rhombohedral Al4LiPd2 (R-3m)
functional: DFT-r2SCAN
field gradient Vzz (Li): 0.00 ×10²¹ V/m²
field gradient Vzz (Pd): 1.17 ×10²¹ V/m²
field gradient's asymmetry (Pd): 0.00
quadrupole coupling size (Pd): 18.7 MHz
highest NQR line (Pd): 5.62 MHz

C4H3BF2LiNO4 (Pnma)
functional: r²SCAN+rVV10
field gradient Vzz (Li): 0.034 ×10²¹ V/m²
field gradient's asymmetry (Li): 0.18
quadrupole coupling size (Li): 0.033 MHz
highest NQR line (Li): 0.016 MHz
field gradient Vzz (B): 0.61 ×10²¹ V/m²
field gradient's asymmetry (B): 0.36

cubic B6Ce (Pm-3m)
functional: DFT-r2SCAN
field gradient Vzz (B): -1.09 ×10²¹ V/m²
field gradient's asymmetry (B): 0.00
quadrupole coupling size (B): 1.07 MHz
highest NQR line (B): 0.534 MHz

ScRuCuAl (Pmmm)
functional: DFT-r2SCAN
field gradient Vzz (Al): -2.76 ×10²¹ V/m²
field gradient's asymmetry (Al): 0.25
quadrupole coupling size (Al): 9.78 MHz
highest NQR line (Al): 2.90 MHz

tetragonal Pd5Sc4Zn (P4/mmm)
functional: DFT-r2SCAN
field gradient Vzz (Zn): 0.41 ×10²¹ V/m²
field gradient's asymmetry (Zn): 0.00
quadrupole coupling size (Zn): 1.20 MHz
highest NQR line (Zn): 0.360 MHz

YScIn2 (Pmmm)
functional: DFT-r2SCAN
field gradient Vzz (Y): -2.01 ×10²¹ V/m²
field gradient's asymmetry (Y): 0.05
field gradient Vzz (Sc): -0.88 ×10²¹ V/m²
field gradient's asymmetry (Sc): 0.77
quadrupole coupling size (Sc): 4.66 MHz
highest NQR line (Sc): 0.936 MHz

rhombohedral RbRhSSe (R3m)
functional: DFT-r2SCAN
field gradient Vzz (Rb): -7.96 ×10²¹ V/m²
field gradient's asymmetry (Rb): 0.00
quadrupole coupling size (Rb): 25.7 MHz
highest NQR line (Rb): 12.9 MHz
field gradient Vzz (Rh): 1.28 ×10²¹ V/m²
field gradient's asymmetry (Rh): 0.00

trigonal F6GaInPb (P312)
functional: DFT-r2SCAN
field gradient Vzz (Pb): 18.0 ×10²¹ V/m²
field gradient's asymmetry (Pb): 0.00
field gradient Vzz (In): -0.127 ×10²¹ V/m²
field gradient's asymmetry (In): 0.00
quadrupole coupling size (In): 2.36 MHz
highest NQR line (In): 0.394 MHz

TaRhAuZn (P4mm)
functional: DFT-r2SCAN
field gradient Vzz (Zn): 0.80 ×10²¹ V/m²
field gradient's asymmetry (Zn): 0.00
quadrupole coupling size (Zn): 2.36 MHz
highest NQR line (Zn): 0.708 MHz

cubic Be22W (Fd-3m)
functional: DFT-r2SCAN
field gradient Vzz (W): 0.00 ×10²¹ V/m²

cubic Na3SbSe4
functional: r²SCAN+rVV10
field gradient Vzz (Na): -0.55 ×10²¹ V/m²
field gradient's asymmetry (Na): 0.00
quadrupole coupling size (Na): 1.40 MHz
highest NQR line (Na): 0.698 MHz
field gradient Vzz (Sb): 0.00 ×10²¹ V/m²
field gradient Vzz (Se): 45.4 ×10²¹ V/m²

ScHfPt4Ge2 (Amm2)
functional: DFT-r2SCAN
field gradient Vzz (Sc): 1.94 ×10²¹ V/m²
field gradient's asymmetry (Sc): 0.55
quadrupole coupling size (Sc): 10.3 MHz
highest NQR line (Sc): 2.14 MHz
field gradient's asymmetry (Hf): 0.37

rhombohedral AuPd2Sn4 (R-3m)
functional: DFT-r2SCAN
field gradient Vzz (Pd): -2.35 ×10²¹ V/m²
field gradient's asymmetry (Pd): 0.00
quadrupole coupling size (Pd): 37.4 MHz
highest NQR line (Pd): 11.2 MHz

Y6Mg23S (Fm-3m)
functional: DFT-r2SCAN
field gradient Vzz (Y): 1.99 ×10²¹ V/m²
field gradient's asymmetry (Y): 0.00
field gradient Vzz (S): 0.00 ×10²¹ V/m²

orthorhombic Pr2S5Th (Pnma)
functional: DFT-r2SCAN
field gradient Vzz (Th): 15.1 ×10²¹ V/m²
field gradient's asymmetry (Th): 0.47
quadrupole coupling size (Th): 1136 MHz
highest NQR line (Th): 328 MHz

SrZnGe2O6 (C2/c)
functional: DFT-r2SCAN
field gradient Vzz (Sr): 7.97 ×10²¹ V/m²
field gradient's asymmetry (Sr): 0.07
quadrupole coupling size (Sr): 58.8 MHz
highest NQR line (Sr): 9.79 MHz
field gradient Vzz (Zn): -8.59 ×10²¹ V/m²
field gradient's asymmetry (Zn): 0.21

trigonal AlAsSeSi (P3m1)
functional: r²SCAN+rVV10
field gradient Vzz (As): -10.7 ×10²¹ V/m²
field gradient's asymmetry (As): 0.00
quadrupole coupling size (As): 80.1 MHz
highest NQR line (As): 40.0 MHz
field gradient Vzz (Se): -7.22 ×10²¹ V/m²
field gradient's asymmetry (Se): 0.00

tetragonal InPd4Sb3Sr2 (P-4m2)
functional: DFT-r2SCAN
field gradient Vzz (Sr): 1.50 ×10²¹ V/m²
field gradient's asymmetry (Sr): 0.92
quadrupole coupling size (Sr): 11.0 MHz
highest NQR line (Sr): 1.71 MHz
field gradient Vzz (In): -7.65 ×10²¹ V/m²
field gradient's asymmetry (In): 0.00

Ce2PdSi3 (P6/mmm)
functional: DFT-r2SCAN
field gradient Vzz (Pd): 12.2 ×10²¹ V/m²
field gradient's asymmetry (Pd): 0.00
quadrupole coupling size (Pd): 194 MHz
highest NQR line (Pd): 58.3 MHz
field gradient Vzz (Si): 2.01 ×10²¹ V/m²
field gradient's asymmetry (Si): 0.07

CsTlSnBr6 (P312)
functional: r²SCAN+rVV10
field gradient Vzz (Cs): -0.196 ×10²¹ V/m²
field gradient's asymmetry (Cs): 0.00
quadrupole coupling size (Cs): 0.016 MHz
highest NQR line (Cs): 0.003 MHz
field gradient Vzz (Tl): 7.07 ×10²¹ V/m²
field gradient's asymmetry (Tl): 0.00

monoclinic AuGa2Pd (P21/m)
functional: DFT-r2SCAN
field gradient Vzz (Pd): -1.92 ×10²¹ V/m²
quadrupole coupling size (Pd): 30.7 MHz
highest NQR line (Pd): 8.95 MHz

PtInGa3 (P21/m)
functional: DFT-r2SCAN
field gradient Vzz (In): 12.4 ×10²¹ V/m²
field gradient's asymmetry (In): 0.74
quadrupole coupling size (In): 231 MHz
highest NQR line (In): 36.7 MHz

monoclinic O8Pa2Te (C2/m)
functional: DFT-r2SCAN
field gradient Vzz (Pa): -39.5 ×10²¹ V/m²
field gradient's asymmetry (Pa): 0.65
field gradient Vzz (Te): -7.91 ×10²¹ V/m²
field gradient's asymmetry (Te): 0.21

rhombohedral CrS6Zr3 (R-3)
functional: DFT-r2SCAN
field gradient Vzz (Cr): -0.43 ×10²¹ V/m²
field gradient's asymmetry (Cr): 0.00
quadrupole coupling size (Cr): 1.56 MHz
highest NQR line (Cr): 0.779 MHz
field gradient Vzz (S): 2.89 ×10²¹ V/m²
field gradient's asymmetry (S): 0.83